Calculated properties

HSE06 + SOC run on ZnBeS2 (Cm, No. 8), electrons finished: Seebeck coefficient at 900 K (doping 1e+18 per cm³) = -630 μV/K, Seebeck coefficient at 900 K (doping 1e+19 per cm³) = -433 μV/K, Seebeck coefficient at 900 K (doping 1e+20 per cm³) = -241 μV/K, Seebeck coefficient at 900 K (doping 1e+21 per cm³) = -86 μV/K